PBEsol predicts that Mg2Rh3Ge (P-3m1) has a density of 8.54 g/cm³ and a states at Fermi level of 0.23 per eV per atom. r²SCAN+U gives Cr3F5O2 (C2/c) a density of 4.40 g/cm³ and an energy above competing phases of 106 meV/atom. r²SCAN+U gives Fe6O5Cl8 (C2/m) a density of 2.88 g/cm³. r2SCAN gives TlLaOSe (P-3m1) a density of 7.10 g/cm³, an energy above competing phases of 8 meV/atom and a cohesive energy of 5.13 eV/atom. r2SCAN gives GaNi3SiZn (P-6m2) a density of 7.04 g/cm³, an energy above competing phases of 98 meV/atom, a cohesive energy of 4.16 eV/atom and a states at Fermi level of 0.39 per eV per atom. PBEsol gives Cl4Li2Mg (Pc) a density of 1.80 g/cm³. PBEsol predicts that N3Si2Zr (P-3m1) has a density of 5.673 g/cm³, a mean distance to the nearest neighbour of 1.997 Å, a lattice constant a of 2.859 Å, a lattice constant c of 7.834 Å and a mean distance from the Si site to its 6 nearest neighbours of 1.965 Å. r2SCAN predicts that FeSe2Tl (C2/m) has a density of 6.38 g/cm³ and a cohesive energy of 3.44 eV/atom. r2SCAN gives As2OSr4 (I4/mmm) a density of 4.46 g/cm³, an energy above competing phases of -41 meV/atom and a cohesive energy of 4.10 eV/atom. r2SCAN gives Rb2AgInF6 (C2/c) a density of 4.46 g/cm³, an energy above competing phases of 40 meV/atom and a cohesive energy of 3.77 eV/atom. r2SCAN gives orthorhombic Cl3CsPb (Pnma) a density of 4.17 g/cm³, an energy above competing phases of -5 meV/atom and a cohesive energy of 3.26 eV/atom. In experiments on Cl3CsPb (Pnma), the density is 4.24 g/cm³ (orthorhombic, 298 K). r²SCAN+rVV10 predicts that BSTa (P-3m1) has a density of 8.83 g/cm³, an energy above competing phases of -35 meV/atom, a cohesive energy of 6.95 eV/atom and a states at Fermi level of 0.15 per eV per atom. PBE predicts that BIr4W4 (C2/m) has a density of 19.50 g/cm³, an energy above competing phases of 109 meV/atom, a cohesive energy of 7.91 eV/atom and a states at Fermi level of 0.39 per eV per atom. r²SCAN+rVV10 gives CsHg2I5 (R32) a density of 5.58 g/cm³, an energy above competing phases of 27 meV/atom and a cohesive energy of 1.88 eV/atom. r2SCAN predicts that Ir2La3Y3 (P21/m) has a density of 7.49 g/cm³, an energy above competing phases of 27 meV/atom, a cohesive energy of 5.35 eV/atom and a states at Fermi level of 1.05 per eV per atom. r2SCAN gives B2Nb3Ru5 (P4/mbm) a density of 10.08 g/cm³, a cohesive energy of 6.83 eV/atom and a states at Fermi level of 0.20 per eV per atom. r2SCAN gives O4PbSi (I41/amd) a density of 7.13 g/cm³, an energy above competing phases of 131 meV/atom and a cohesive energy of 5.00 eV/atom. r2SCAN predicts that Co2HNaO4 (P21/m) (spin polarisation off) has a density of 5.04 g/cm³ and a cohesive energy of 4.44 eV/atom. r2SCAN predicts that Ti4N5 (I4/m) has a density of 4.74 g/cm³, a cohesive energy of 6.47 eV/atom and a states at Fermi level of 0.22 per eV per atom. PBE predicts that Rh2Ta9W5 (I4/mmm) has a density of 16.84 g/cm³, a cohesive energy of 8.13 eV/atom and a states at Fermi level of 0.56 per eV per atom. r2SCAN predicts that AuBe71 (P-62m) has a density of 2.38 g/cm³, an energy above competing phases of 11 meV/atom, a cohesive energy of 3.79 eV/atom and a states at Fermi level of 0.07 per eV per atom. r2SCAN predicts that elpasolite F6InKRb2 has a density of 3.84 g/cm³, an energy above competing phases of 15 meV/atom and a cohesive energy of 3.98 eV/atom. r2SCAN gives BaO6Sr2W (R3) a density of 6.38 g/cm³, an energy above competing phases of 19 meV/atom and a cohesive energy of 6.04 eV/atom. r2SCAN gives NpO6W (P-1) a density of 7.06 g/cm³, an energy above competing phases of 33 meV/atom and a cohesive energy of 6.28 eV/atom.